First-principles data

Q: What does r2SCAN give for LaKO2 [P6_3/mmc]?
A: The net moment is 0.00 μB/formula unit.

Task: estimate the r2SCAN result for NiFe2Ru [P4/mmm] (remark: another spin order may be lower).
Answer: net moment 7.51 μB/formula unit

Task: estimate the r2SCAN result for TiZr2C3 [P-3m1].
Answer: net moment 0.00 μB/formula unit

Q: What does r2SCAN give for RbPt6Cd6 [Immm]?
A: The net moment is 0.00 μB/formula unit.

Q: What does r2SCAN give for AmCl3 [P6_3/m]?
A: The net moment is 6.0 μB/formula unit.

Task: estimate the LAK result for TiN [P-6m2] (remark: another spin order may be lower).
Answer: net moment 0.88 μB/formula unit

Q: What does PBEsol+SOC give for ScCo4Zn [F-43m]?
A: The net moment is 4.61 μB/formula unit.

Task: estimate the PBEsol+SOC result for GdRbO2 [R-3m] (remark: other calculations of this phase find no net moment).
Answer: net moment 6.95 μB/formula unit

Q: What does PBE give for Cs3MoF6 [P21/c]?
A: The net moment is 0.00 μB/formula unit.

Q: What does r2SCAN give for Ru2PbCaO6 [I-42m] (remark: another spin order may be lower)?
A: The net moment is 4.01 μB/formula unit.

Q: What does r2SCAN give for Pd3Mn3Fe [Cm] (remark: not the ground state)?
A: The net moment is 15.78 μB/formula unit.

Task: estimate the HSE06 result for Cr2F5 [C2/c] (remark: other calculations of this phase find no net moment).
Answer: net moment 7.0 μB/formula unit